We ran r²SCAN on the (1 0 0) melilite-type Sr$_2$ZnGe$_2$OS$_6$ surface (terminated by S over Sr, from the bulk band edges) and found that its surface electron affinity is 4.19 eV.